Simulation summary

## YLuS3 in Cmcm
GGA-PBEsol results
cell volume V: 424.3 Å³
number of atoms in the cell: 20

## Ca24Sn3TeO32 in Pm-3m
r2SCANh results
cell volume V: 864.0 Å³
number of atoms in the cell: 60

## trigonal AsGaInN in P3m1
GGA-PBE results
cell volume V (4 atoms): 78.72 Å³
volume per atom: 19.68 Å³

## trigonal Ca₄N₄ScY in P3̄m1
r²SCAN results
cell volume V (10 atoms): 189.3 Å³